Simulation summary

When orthorhombic Ga5FeSc3 in Amm2, no. 38 is calculated with r²SCAN, the E above hull is 35 meV per atom, the cohesive energy is 3.99 eV per atom, the density of states at the Fermi energy is 0.42 per eV per atom, the γ_bare is 8.91 mJ/(mol K²) and the D_calc is 5.78 g cm⁻³.

When rhombohedral Rh3Mg2Sc2 in R-3m, no. 166 is calculated with r²SCAN, the E above hull is 115 meV per atom, the cohesive energy is 4.67 eV per atom, the density of states at the Fermi energy is 0.40 per eV per atom, the γ_bare is 6.58 mJ/(mol K²) and the D_calc is 5.96 g cm⁻³.

We ran r2SCAN+rVV10 on triclinic TiN3Cl3 in P-1, no. 2 and found that its 50 K vibrational entropy is 23.1 J/(mol K), its 100 K vibrational entropy is 64.4 J/(mol K), its 200 K vibrational entropy is 133.0 J/(mol K), its 298 K vibrational entropy is 184.1 J/(mol K), its 600 K vibrational entropy is 287.0 J/(mol K) and its 1000 K vibrational entropy is 369.6 J/(mol K).

When orthorhombic In2Y in Cmmm, no. 65 is calculated with r²SCAN, the E above hull is 17 meV per atom, the cohesive energy is 3.55 eV per atom, the density of states at the Fermi energy is 0.44 per eV per atom, the γ_bare is 3.15 mJ/(mol K²) and the D_calc is 6.95 g cm⁻³.

When orthorhombic Al5Ni3Sc2 in Cmc21, no. 36 is calculated with r²SCAN, the E above hull is 73 meV per atom, the cohesive energy is 4.61 eV per atom, the density of states at the Fermi energy is 0.45 per eV per atom, the γ_bare is 10.5 mJ/(mol K²) and the D_calc is 4.41 g cm⁻³.

We ran PBEsol+DMFT on orthorhombic MoHf2N3 in Immm, no. 71 and found that its linear specific heat coefficient γ is 5.604 mJ/(mol K²).

We ran r2SCAN+rVV10 on monoclinic C12H10Li2O6 in C2/c, no. 15 and found that its C_V at 50 K is 54 J/(mol K), its C_V at 100 K is 120 J/(mol K), its C_V at 200 K is 228 J/(mol K), its C_V at 298 K is 318 J/(mol K), its C_V at 600 K is 498 J/(mol K) and its C_V at 1000 K is 603 J/(mol K).

When Ce6Pd13Cd4 in Im-3m is calculated with r²SCAN, the cohesive energy is 4.28 eV per atom, the density of states at the Fermi energy is 0.41 per eV per atom, the γ_bare is 22.1 mJ/(mol K²) and the D_calc is 9.36 g cm⁻³.

When orthorhombic Ni2GeTe in Pmmn, no. 59 is calculated with r²SCAN, the E above hull is 85 meV per atom, the cohesive energy is 4.03 eV per atom, the density of states at the Fermi energy is 0.48 per eV per atom, the γ_bare is 4.52 mJ/(mol K²), the D_calc is 8.29 g cm⁻³ and the formation energy per atom including spin-orbit coupling is -0.164 eV per atom.

We ran r²SCAN on tetragonal Al2Cu4MnMg in I41/amd, no. 141 and found that its E above hull is 39 meV per atom, its cohesive energy is 3.66 eV per atom, its density of states at the Fermi energy is 0.26 per eV per atom, its γ_bare is 4.96 mJ/(mol K²) and its D_calc is 6.02 g cm⁻³.

When tetragonal AlFeGe in P42/mmc, no. 131 is calculated with r²SCAN, the E above hull is 130 meV per atom, the cohesive energy is 4.08 eV per atom, the density of states at the Fermi energy is 0.63 per eV per atom, the γ_bare is 4.50 mJ/(mol K²) and the D_calc is 5.70 g cm⁻³.

When orthorhombic Sn4Ir4Y3 in Immm, no. 71 is calculated with r²SCAN, the E above hull is 196 meV per atom, the cohesive energy is 5.50 eV per atom, the density of states at the Fermi energy is 0.52 per eV per atom, the γ_bare is 13.5 mJ/(mol K²), the D_calc is 10.54 g cm⁻³ and the formation energy per atom including spin-orbit coupling is -0.593 eV per atom.

When tetragonal PbCdCu2Te4 in I-42m, no. 121 is calculated with GGA-PBEsol, the wavenumber of the lowest-lying optical phonon at the Brillouin zone centre (negative if imaginary) is 40.42 cm-1, the α_V/3 (300 K) is 7.024 ppm/K, the thermodynamic Grüneisen parameter γ_th at 300 K is 0.753, the C_p(300 K) is 196.88 J/(mol K) and the S(298.15 K) is 368.24 J/(mol K).

When TiSiP in P4/nmm is calculated with PBEsol+DMFT, the linear specific heat coefficient γ is 2.706 mJ/(mol K²).

We ran r²SCAN on orthorhombic Ga2MgLa8 in Immm, no. 71 and found that its E above hull is 73 meV per atom, its cohesive energy is 3.76 eV per atom, its density of states at the Fermi energy is 1.22 per eV per atom, its γ_bare is 31.6 mJ/(mol K²) and its D_calc is 6.09 g cm⁻³.

We ran r2SCAN+rVV10 on monoclinic GaBa8N2 in C2/m, no. 12 and found that its E above hull is 86 meV per atom, its cohesive energy is 3.12 eV per atom, its density of states at the Fermi energy is 0.37 per eV per atom, its γ_bare is 9.6 mJ/(mol K²) and its D_calc is 3.51 g cm⁻³.

When tetragonal ZnNi2Sc3 in P4/mmm, no. 123 is calculated with PBEsol+DMFT, the linear specific heat coefficient γ is 11.274 mJ/(mol K²).

When monoclinic B4AsP3 in Cm, no. 8 is calculated with GGA-PBEsol, the relative permittivity ε_r (electronic contribution, averaged over directions) is 9.433, the α_V/3 (300 K) is 2.897 ppm/K, the thermodynamic Grüneisen parameter γ_th at 300 K is 0.667, the C_p(300 K) is 122.96 J/(mol K), the S(298.15 K) is 92.48 J/(mol K) and the mean long-wavelength refractive index is 3.071.

When rhombohedral Fe9Zr2Sc in R-3m, no. 166 is calculated with r²SCAN, the E above hull is 40 meV per atom, the cohesive energy is 4.90 eV per atom, the density of states at the Fermi energy is 0.50 per eV per atom, the γ_bare is 14.3 mJ/(mol K²) and the D_calc is 7.06 g cm⁻³.

When double perovskite ReMnSr2O6 is calculated with r2SCAN+U, the E above hull is 0.0 meV per atom, the density of states at the Fermi energy is 0.17 per eV per atom, the γ_bare is 3.9 mJ/(mol K²), the D_calc is 6.65 g cm⁻³ and the formation energy per atom including spin-orbit coupling is -2.584 eV per atom.

When BaRuPF in P4/nmm is calculated with PBEsol+DMFT, the linear specific heat coefficient γ is 3.256 mJ/(mol K²).

When cubic Co6Y12Ca in Im-3, no. 204 is calculated with r²SCAN, the E above hull is 63 meV per atom, the cohesive energy is 4.22 eV per atom, the density of states at the Fermi energy is 0.66 per eV per atom, the γ_bare is 29.8 mJ/(mol K²) and the D_calc is 4.96 g cm⁻³.

When LaCu2Si in R-3m is calculated with r²SCAN, the E above hull is 82 meV per atom, the cohesive energy is 4.52 eV per atom, the density of states at the Fermi energy is 0.63 per eV per atom, the γ_bare is 5.92 mJ/(mol K²) and the D_calc is 6.59 g cm⁻³.

We ran PBEsol+DMFT on orthorhombic NbCaO3 and found that its linear specific heat coefficient γ is 7.230 mJ/(mol K²).